Calculations on hexagonal K₃BaI₄ (P6₃/mmc) with HSE06 yield a sizes of the largest moments within atomic spheres (Ba) of 0.23 μB.